Simulation summary

Task: estimate the RPA on RPBE's orbitals, for r²SCAN's lowest face result for ScNi2Ga (Fm-3m).
Answer: RPA surface energy 1.68 J m-2

Q: What does RPA on RPBE's orbitals, for r²SCAN's lowest face give for Al₄NiSr (Pmma)?
A: The RPA surface energy is 0.98 J m-2.